Simulation summary

When melt-quenched amorphous Se₄₄S₃₁Sb₂₅ is calculated with r²SCAN+rVV10 (remark: a learned potential made the glass), the vibrational entropy S_vib at 300 K is 4.92 k_B per atom and the vibrational zero-point energy is 28.0 meV per atom.